Computed values

MgRu2Nb (space group Fm-3m) / r²SCAN-L / unit cell volume (Z = 4) 244.1 Å³
Bi2Te2O7 (space group C2/m) / optB86b-vdW / conventional cell volume 354.9 Å³ / number of formula units Z 2
TlSb2O6 (space group P-31m) / DFT-LDA / volume of the unit cell (Z = 1) 122.5 Å³
Cd3ZnS2Te2 (space group Cm) / GGA-PBEsol / unit cell volume 438.5 Å³ / number of formula units Z 2